First-principles data

Task: estimate the r2SCAN shifted to the HSE06 gap result for Gd<sub>2</sub>Ge<sub>2</sub>O<sub>7</sub> in No. 1.
Answer: refractive index n (λ → ∞) 1.88, ε<sub>∞</sub> 3.53, real part of the complex refractive index at 589 nm 1.90, long-wavelength birefringence 0.033, birefringence at 589 nm 0.034 and Abbe's number 48
In experiments on Gd2Ge2O7 (phase not stated), the refractive index is 1.922.